crystal	symmetry	system	functional	remark	result
amorphous Hf67Al23Mg10 oxide	-	-	r2SCAN meta-GGA	a learned potential made the glass	static dielectric constant 16.562
rhombohedral Pb4SnSe3Te2	R3m, no. 160	biaxial ε∥ = +1.5%, (11-20) plane	DFT-LDA	doubtful: the cells may differ in a second way, such as a distortion that only some of them made, so their differences needn't come from the stated change	calculated smallest direct gap 0.436 eV
cubic MnIrZn2	Fm-3m, no. 225	193Ir Mössbauer effect	r2SCAN meta-GGA	-	isomer shift against Ir metal (Ir) -0.19 mm/s
Sr4GeTe2	I-42d	-	r2SCANh	-	calculated least direct gap 1.79 eV; calculated band gap with spin-orbit coupling 1.67 eV; density 4.66 g/cm³; energy above competing phases 47 meV/atom
monoclinic SrBiF7	P2_1/m, no. 11	hole carriers	r2SCAN + spin-orbit coupling	The holes are so heavy that they may hop rather than move in bands, which the calculation assumes	Seebeck coefficient at 900 K (doping 1e+18 per cm³) 866 μV/K; Seebeck coefficient at 900 K (doping 1e+19 per cm³) 667 μV/K; Seebeck coefficient at 900 K (doping 1e+20 per cm³) 469 μV/K; Seebeck coefficient at 900 K (doping 1e+21 per cm³) 274 μV/K
cubic Ba2CuAs	Fm-3m, no. 225	-	HSE06 hybrid DFT	-	volume 31.3 Å³ per atom
tetragonal Fe4TiSi3	P4/mmm, no. 123	biaxial ε∥ = +2%, (001) plane	DFT (PBEsol)	-	density of states within about 0.2 eV of the Fermi level 0.255 states/eV per atom; energy relative to the unstrained cell 13.14 meV/atom; mean in-plane stress, positive in tension 9.878 GPa
CuAlGeS4	I-4	-	r2SCAN+D4	-	formation energy -0.73 eV per atom
Y2S3	Ia-3	-	r2SCAN meta-GGA	-	hole mass (harmonic mean over directions) 0.860 m_e
tetragonal sulfuric anhydride (SO3)	P-42_1c, no. 114	at 2 GPa	r2SCAN+rVV10	-	calculated smallest direct gap 6.244 eV
2H-molybdenum(IV) selenide	P6_3/mmc, no. 194	vacant selenium site (VSe)	DD-RSH-CAM	The perfect crystal gains by a distortion that a defect or a carrier set off in another calculation, so it is probably unstable at 0 K, and these numbers are for the undistorted form	transition level above valence band (0/-1) 0.88 eV; transition level below conduction band (0/-1) 0.57 eV
monoclinic Y2Zr3Si4	P2_1/c, no. 14	-	r2SCAN meta-GGA	-	elastic constant (C11) 215 GPa; elastic constant (C12) 73.0 GPa; elastic constant (C13) 66.0 GPa; elastic constant (C22) 214 GPa; elastic constant (C23) 63.7 GPa; elastic constant (C33) 204 GPa
triclinic RbSbS2	P-1, no. 2	antimony antisite on the sulfur site (SbS), Wyckoff 2i, at 0.29 0.38 0.62 in direct coordinates	r2SCAN+rVV10 with HSE06 band edges	-	transition level above valence band (+3/+1) 0.89 eV; transition level below conduction band (+3/+1) 1.80 eV; transition level above valence band (+1/0) 1.04 eV; transition level below conduction band (+1/0) 1.65 eV; transition level above valence band (0/-1) 1.36 eV; transition level below conduction band (0/-1) 1.33 eV
Ca2SnO2S2	C2/m	-	r2SCAN shifted to the HSE06 gap	-	onset of direct absorption at 1 per μm 3.98 eV; calculated onset above band gap 0.57 eV; onset of direct absorption at 10 per μm 4.33 eV; direct absorption at 589 nm 0.00 per μm; efficiency of an ideal solar cell 0.5 μm thick by direct absorption 0.4 %
monoclinic Co2Ni5Pt2	C2/m, no. 12	-	r2SCAN meta-GGA	-	net magnetic moment 0.94 μB per atom
tetragonal Ba3Lu2O5Te(001)	P4/mmm, no. 123	-	r2SCAN meta-GGA	-	surface energy 0.58 J/m²